Computed values

According to r2SCAN, sulvanite-type Cu3TaS4 (P-43m) (at 600 K) has a frequency at 50% cumulative lattice thermal conductivity of 37 cm^-1 and a frequency at 90% cumulative lattice thermal conductivity of 69 cm^-1. At the r2SCAN+rVV10 level, Nd2Te3 (Pnma) (at 600 K) shows a frequency at 50% cumulative lattice thermal conductivity of 43 cm^-1 and a frequency at 90% cumulative lattice thermal conductivity of 106 cm^-1. At the r2SCAN level, CaB2S4 (Cccm) (at 300 K) shows a frequency at 50% cumulative lattice thermal conductivity of 105 cm^-1 and a frequency at 90% cumulative lattice thermal conductivity of 273 cm^-1. At the r2SCAN+rVV10 level, MnSeS (R3m) (at 600 K) shows a frequency at 50% cumulative lattice thermal conductivity of 73 cm^-1 and a frequency at 90% cumulative lattice thermal conductivity of 125 cm^-1. At the r2SCAN level, AlGeP (P3m1) (at 600 K) shows a frequency at 50% cumulative lattice thermal conductivity of 75 cm^-1 and a frequency at 90% cumulative lattice thermal conductivity of 180 cm^-1. At the r2SCAN+U level, CrTiSbO₆ (P4₂nm) (at 600 K) shows a frequency at 50% cumulative lattice thermal conductivity of 89 cm^-1 and a frequency at 90% cumulative lattice thermal conductivity of 273 cm^-1. According to r2SCAN, IrPS (P2₁3) (at 300 K) has a frequency at 50% cumulative lattice thermal conductivity of 91 cm^-1 and a frequency at 90% cumulative lattice thermal conductivity of 139 cm^-1. According to r2SCAN+U, MgZnMnO4 (Imma) (at 300 K) has a frequency at 50% cumulative lattice thermal conductivity of 80 cm^-1 and a frequency at 90% cumulative lattice thermal conductivity of 246 cm^-1. At the r2SCAN level, MgGeB₂O₆ (C2/c) (at 300 K) shows a frequency at 50% cumulative lattice thermal conductivity of 88 cm^-1 and a frequency at 90% cumulative lattice thermal conductivity of 232 cm^-1. According to r2SCAN, BaAlGeF (P4/nmm) (at 600 K) has a frequency at 50% cumulative lattice thermal conductivity of 61 cm^-1 and a frequency at 90% cumulative lattice thermal conductivity of 219 cm^-1. At the r2SCAN+U+rVV10 level, RbVBr₃ (P6₃cm) (at 300 K) shows a frequency at 50% cumulative lattice thermal conductivity of 76 cm^-1 and a frequency at 90% cumulative lattice thermal conductivity of 228 cm^-1. According to r2SCAN+rVV10, YSb3S6 (P21/m) (at 300 K) has a frequency at 50% cumulative lattice thermal conductivity of 36 cm^-1 and a frequency at 90% cumulative lattice thermal conductivity of 104 cm^-1. At the r2SCAN+rVV10 level, Li₂BaSiSe₄ (I-42m) (at 300 K) shows a frequency at 50% cumulative lattice thermal conductivity of 45 cm^-1 and a frequency at 90% cumulative lattice thermal conductivity of 94 cm^-1. At the r2SCAN+rVV10 level, Sr₂CaMgSe₄ (P2/m) (at 600 K) shows a frequency at 50% cumulative lattice thermal conductivity of 50 cm^-1 and a frequency at 90% cumulative lattice thermal conductivity of 122 cm^-1. At the r2SCAN+rVV10 level, Ba₂MgSe₃ (Pnma) (at 600 K) shows a frequency at 50% cumulative lattice thermal conductivity of 38 cm^-1 and a frequency at 90% cumulative lattice thermal conductivity of 94 cm^-1. According to r2SCAN+U, olivine-type CaMnSiO₄ (at 300 K) has a frequency at 50% cumulative lattice thermal conductivity of 62 cm^-1 and a frequency at 90% cumulative lattice thermal conductivity of 199 cm^-1. According to r2SCAN, BiTiNbO₆ (P1) (at 300 K) has a frequency at 50% cumulative lattice thermal conductivity of 42 cm^-1 and a frequency at 90% cumulative lattice thermal conductivity of 252 cm^-1. At the r2SCAN level, Mg₂VSbO₆ (R3) (at 300 K) shows a frequency at 50% cumulative lattice thermal conductivity of 86 cm^-1 and a frequency at 90% cumulative lattice thermal conductivity of 192 cm^-1. According to r2SCAN+rVV10, RbAuCl4 (C2/c) (at 300 K) has a frequency at 50% cumulative lattice thermal conductivity of 25 cm^-1 and a frequency at 90% cumulative lattice thermal conductivity of 71 cm^-1. At the r2SCAN level, ZnBe3Se4 (P-43m) (at 300 K) shows a frequency at 50% cumulative lattice thermal conductivity of 58 cm^-1 and a frequency at 90% cumulative lattice thermal conductivity of 152 cm^-1. At the r2SCAN+U level, ScV(PO₄)₂ (C2/m) (at 300 K) shows a frequency at 50% cumulative lattice thermal conductivity of 94 cm^-1 and a frequency at 90% cumulative lattice thermal conductivity of 240 cm^-1. According to r2SCAN, Y₂ZrO₅ (Pnma) (at 300 K) has a frequency at 50% cumulative lattice thermal conductivity of 81 cm^-1 and a frequency at 90% cumulative lattice thermal conductivity of 197 cm^-1. At the r2SCAN+U level, CeCr(BO₃)₂ (R-3) (at 600 K) shows a frequency at 50% cumulative lattice thermal conductivity of 65 cm^-1 and a frequency at 90% cumulative lattice thermal conductivity of 285 cm^-1. According to r2SCAN+U, O'3-NaNiO2 (C2/m) (at 300 K) has a frequency at 50% cumulative lattice thermal conductivity of 147 cm^-1 and a frequency at 90% cumulative lattice thermal conductivity of 308 cm^-1.